DFT results

r2SCAN+D3(BJ) predicts that SiPH6F [R3m] has a cell volume V (hexagonal axes, 27 atoms) of 373.1 Å³.